Simulation summary

1. CsNa2I3 [Immm]: r2SCAN+rVV10 mean atomic volume 41.5 Å3/atom
2. ZrS2 (zirconium disulfide) [P6_3mc], niobium substitutional on zirconium, Δμ at the growth limit of lowest defect ΔHf: r2SCAN+rVV10 with HSE06 band edges E_form at the VBM (q = +1) -0.30 eV, E_form at the VBM (q = 0) 0.70 eV, E_form at the VBM (q = -1) 2.27 eV